Calculated properties

r²SCAN+rVV10 run on amorphous Si0.77N0.23:H (26 at.% H, mass density 2.243 g cm⁻³) (remark: a learned potential made the glass) finished: vibrational entropy at 300 K = 1.66 k_B per atom, zero-point vibrational energy = 116 meV per atom